Simulation summary

SrSi₆N₈ (Imm2), at 600 K / r2SCAN / median phonon mean free path for heat conduction 8.1 nm / median vg of heat-carrying phonons 3.8 km s⁻¹ / median heat-carrier lifetime 2.1 ps
AgZnPdF6 (C2/c), at 300 K / r2SCAN / median phonon mean free path for heat conduction 6.5 nm / median vg of heat-carrying phonons 1.5 km s⁻¹ / median heat-carrier lifetime 3.7 ps